Calculated properties

intermetallic PtCo2Pd5 (space group Pm) / EAM (force field) / conventional cell volume: 111.1 Å³ / number of atoms in the cell: 8 / volume per atom: 13.89 Å³
mercury hafnium fluoride HgHfF6 (space group P-31c) / HSE06 hybrid DFT / conventional cell volume: 292.5 Å³ / number of formula units Z: 2
calcium titanium fluoride CaTiF6 (space group Fm-3m) / r2SCAN meta-GGA / conventional cell volume: 563.1 Å³ / number of atoms in the cell: 32
Al5As3Se3 (space group Pmm2) / r²SCAN+rVV10 / conventional cell volume: 261.2 Å³ / number of atoms in the cell: 11
As2Te2S (space group P21/c) / r²SCANh / conventional cell volume (20 atoms): 611.0 Å³ / volume per atom: 30.55 Å³
cadmium iron oxide Cd3FeO4 (space group Fmmm) / DFT (PBE) (remark: not the ground state) / conventional cell volume: 483.4 Å³ / number of atoms in the cell: 32 / volume per atom: 15.11 Å³
NaLiRaSnSe4 (space group I-4) / r2SCAN meta-GGA / conventional cell volume (16 atoms): 471.4 Å³ / volume per atom: 29.47 Å³
barium strontium hafnium sulfide BaSrHfS4 (space group P21/m) / r2SCAN meta-GGA / conventional cell volume: 408.9 Å³ / number of atoms in the cell: 14
Cu2CdTiS2Se2 (space group C2) / r²SCAN+rVV10+SOC / conventional cell volume (Z = 2): 341.1 Å³
layered perovskite Sr2Nb2O7 (space group Cmc21) / SevenNet-l3i5 (machine-learned potential) / conventional cell volume: 636.7 Å³ / number of formula units Z: 4
strontium titanium oxide SrTiO3 (space group P4mm) / DFT (PBE) / conventional cell volume (Z = 1): 61.26 Å³
In2GaAsSb2 (space group F222) / DFT (PBEsol) / conventional cell volume: 575.0 Å³ / number of atoms in the cell: 24
magnesium rhodium fluoride MgRhF6 (space group R-3) / r2SCAN meta-GGA / conventional cell volume (hexagonal axes, 24 atoms): 292.8 Å³
rubidium oxide RbO4 (space group I422) / r2SCAN meta-GGA / conventional cell volume (Z = 6): 639.3 Å³
Cd2SeTe (space group R3m) / DFT-LDA / conventional cell volume (hexagonal axes, 12 atoms): 365.7 Å³
Na2AuSb (space group Cmcm) / r2SCAN meta-GGA / conventional cell volume: 411.4 Å³ / number of formula units Z: 4
intermetallic NbAlCo (space group P63/mmc) / HSE12 (remark: doubtful: a missing or small moment may come from starting with too little spin, or none) / conventional cell volume: 82.87 Å³ / number of formula units Z: 2
BaCu2O4 (space group P4/mnc) / r2SCAN meta-GGA / conventional cell volume: 220.6 Å³ / number of atoms in the cell: 14
Cd2SSe (space group R3m) / AM05 / conventional cell volume (hexagonal axes): 325.5 Å³ / number of formula units Z: 3
KHO (space group Cmc21) / MACE-MPA-0 (machine-learned potential) / conventional cell volume: 174.6 Å³ / number of atoms in the cell: 12
yttrium copper titanium oxide Y7Cu16TiO32 (space group P1) / r²SCAN+U / conventional cell volume (Z = 1): 598.1 Å³
Cd3Zn5S6Te2 (space group P3m1) / PET-OMAD-S (machine-learned potential) / conventional cell volume: 374.1 Å³ / number of formula units Z: 1
SiS2-type BeCl2 / r²SCAN+D3 / conventional cell volume (12 atoms): 262.3 Å³ / volume per atom: 21.86 Å³
InAlSn2O6 (space group R3) / DFT (PBEsol) / conventional cell volume (hexagonal axes): 369.7 Å³ / number of formula units Z: 3